First-principles data

r2SCAN predicts that Zr2AlB2 in Cmmm, #65 has a 4d orbital population per Zr atom (occupied states) of 3.1, a Zr 4d-band center vs. EF (occupied states) of -2.99 eV, a 3p orbital population per Al atom (occupied states) of 2.1, an Al 3p-band center vs. EF (occupied states) of -3.37 eV, a 2p orbital population per B atom (occupied states) of 2.5 and a B 2p-band center vs. EF (occupied states) of -4.25 eV.
r²SCAN+SOC predicts that p-type carriers in CdGa2SnAs4 in I-42m, #121 (remark: The undoped crystal's own electrons and holes change the coefficient by 10 μV/K or more up to 10¹⁹ per cm³ at 600 K and up to 10¹⁹ at 900 K, and the second set's often at heavier doping and lower temperature too. Those values, of which some even have their sign reversed, hang on the gap, and on giving electrons and holes the same relaxation time. r2SCAN usually makes a gap too narrow. HSE06 gives these bands a gap of 0.57 eV) has a (S²σ/τ)_max at T = 300 K of 8.6 ×10¹⁰ W/(m K² s), a (S²σ/τ)_max at T = 600 K of 31 ×10¹⁰ W/(m K² s) and a (S²σ/τ)_max at T = 900 K of 59 ×10¹⁰ W/(m K² s).
r²SCAN+rVV10 gives LaErTe3 in Cmcm a mean Bader atomic volume of lanthanum of 23.5 Å^3, a mean Bader atomic volume of erbium of 16.7 Å^3 and a mean Bader atomic volume of tellurium of 41.7 Å^3.
r2SCAN predicts that Ti2MoRu in P4/mmm has an average imaginary part of the interband relative permittivity (800–2500 nm) of 32.
HSE06 predicts that KNaMnH6 in P4/nmm, #129 has a max. atomic spin moment ms of 3.215 μB.
r²SCAN+rVV10 shifted to the HSE06 gap gives C4H6N4O in P21/c an E_onset (direct absorption, α = 1/μm) of 5.05 eV, a computed absorption onset relative to the band gap of 0.05 eV, an E_onset (direct absorption, α = 10/μm) of 5.18 eV, a direct optical absorption coefficient α at λ = 589 nm of 0.00 per μm and an ideal solar cell efficiency for a 0.5 μm thick absorber with direct absorption only of 0.0 %.
r²SCAN+U predicts that LaW9O28 in P6mm, #183 has a computed fundamental gap including spin–orbit effects of 0.00 eV.
r²SCAN+rVV10 gives Ni5AlTe2 in I4/mmm, #139 a 11 component of the elastic stiffness tensor in Voigt notation of 129 GPa, a 12 component of the elastic stiffness tensor in Voigt notation of 11.5 GPa, a 13 component of the elastic stiffness tensor in Voigt notation of 33.6 GPa, a 33 component of the elastic stiffness tensor in Voigt notation of 53.5 GPa, a 44 component of the elastic stiffness tensor in Voigt notation of 26.6 GPa and a 66 component of the elastic stiffness tensor in Voigt notation of 64.3 GPa.
r2SCAN predicts that Hf2Ir5Ge in Pbam, #55 has an interband ε2 at 0.5 eV of 29, an interband ε2 at 0.75 eV of 25, an interband ε2 at 1 eV of 25, an interband ε2 at 1.25 eV of 28, an interband ε2 at 1.5 eV of 29 and an interband ε2 at 2 eV of 23.
r2SCAN predicts that CaFe3Ge2 in P63/mmc, #194 has a (ρλ)_max (worst transport axis) of 24.2 ×10⁻¹⁶ Ω m² and a spin polarisation of the current of 66 %.
r2SCAN predicts that Mg5PdPt6 in Immm has a Pd-4d N(EF) per eV per Pd atom of 0.44 and a Pt-5d N(EF) per eV per Pt atom of 0.26.
r2SCAN gives Mg3Ir2P2 in Cmcm, #63 a shear modulus G of 46 GPa and a Young's modulus (Y) of 121 GPa.
r²SCAN+U gives Cr2(PO4)I in P21/c, #14 (at T = 300 K) a lattice thermal conductivity along the a axis of 2.7 W/m-K, a κph ∥ b of 1.9 W/m-K and a c-axis lattice thermal conductivity of 2.6 W/m-K.
r²SCAN+rVV10 predicts that an InI(010)/SnO2(100) stack has an ideal work of separation of 0.412 J/m2, a minimum atom–atom distance between film and substrate of 2.32 Å and an interfacial dipole of -1.28 eV.
PBEsol predicts that Ge2S2SeTe in P3m1, #156 has a density of states within about 0.2 eV of the Fermi energy of 0.419 states/eV per atom.
PET-OMAD-S (machine-learned potential) gives Pt3Pd in I4/mmm (+1.5% biaxial strain in the (001) plane) (remark: without LO-TO splitting) a maximum zone-center phonon frequency (no LO-TO splitting) of 209 cm-1.
r²SCAN+rVV10 predicts that the (01-15) surface of Na2NbI6 in R-3 has a specific surface energy of 0.18 J/m2.
vdW-DF2 gives Si3H12GaN in R3m, #160 a bulk modulus B of 9 GPa.
r2SCAN predicts that Ba7In3O2 in Cmmm, #65 has a V/N of 33.5 Å^3/atom.
r2SCAN predicts that Rb7NaSi8 in Pa-3 has an avg. Bader charge (Rb) of 0.75 e, an avg. Bader charge (Na) of 0.79 e and an avg. Bader charge (Si) of -0.75 e.
r²SCAN with HSE06 band edges predicts that a vacant fluorine site (VF) in La2NBr2F in Ibam, #72 has a trap level Et − Ev (+/0) of 2.31 eV, a trap depth Ec − Et (+/0) of 1.45 eV, a trap level Et − Ev (0/-) of 3.30 eV and a trap depth Ec − Et (0/-) of 0.46 eV.
r²SCAN-L gives Sc4PAs3 in Cmmm, #65 (+1.5% [010] uniaxial strain) a density of states within about 0.2 eV of the Fermi energy of 0.112 states/eV per atom.
r2SCAN gives Ta2Ag9Ni in I4/mmm, #139 (I4/mmm atomic arrangement with 67% mixed pairs) an enthalpy of formation of 0.53 eV/atom.
r2SCAN gives AgZnGa3 in Cmcm, #63 a width of the hyperbolic frequency range of 0.00 eV and an average imaginary part of the interband relative permittivity (800–2500 nm) of 73.
r2SCAN gives ZnSiAsP in Cc, #9 an E above hull of 4 meV/atom, an energy of cohesion of 3.44 eV/atom and a calculated density of 4.11 g cm⁻³.
r2SCAN predicts that V3CrCo12 in P4/mmm, #123 has a density of states at the Fermi energy of 0.70 per eV per atom.
r2SCAN gives YbMgSn in P-62m a Re(ε) at 633 nm of 16 and an ε″(633 nm) of 32.
r²SCAN+rVV10 gives KFe4HC13O13 in Cc a 2p orbital population per C atom (occupied states) of 2.2, a centre of gravity of the occupied C 2p states with respect to the top of the valence band of -6.27 eV, a 2p orbital population per O atom (occupied states) of 4.4 and a centre of gravity of the occupied O 2p states with respect to the top of the valence band of -6.54 eV.
HSE06+SOC predicts that the GaAs/Al0.8125Ga0.1875As heterojunction grown on GaAs(001) has a conduction band lineup (Al0.8125Ga0.1875As measured from GaAs) of 0.189 eV, a valence band lineup (GaAs measured from Al0.8125Ga0.1875As) of 0.474 eV, a computed energy gap of GaAs of 1.304 eV and a computed energy gap of Al0.8125Ga0.1875As of 1.967 eV.
r2SCAN predicts that Ca2Rh2In3Sn in Cm, #8 has a bulk modulus B of 73 GPa.
r²SCAN+SOC gives WFeRhPt in I-4m2 an orbital magnetic moment of iron with spins along c of 0.089 μB, an orbital magnetic moment of platinum with spins along c of 0.009 μB and an orbital moment of Fe for a-axis magnetisation of 0.068 μB.
HSE12s gives a film with its surfaces parallel to the (100) planes of LaAuGaAl2 (approximately 9 Å in thickness, {100}-oriented in the parent tetragonal frame, tin in place of the outermost aluminum) a computed band gap of 0.00 eV.